First-principles data

hybrid DFT (HSE06) run on KCaGd2Y3O5Cl6 (Cm) finished: calculated band gap = 1.11 eV
DFT (r2SCAN) run on InAl2P3 (Cc), (101) surface, ending in P over InAl2P, from the bulk band edges finished: E_vac − E_CBM = 3.81 eV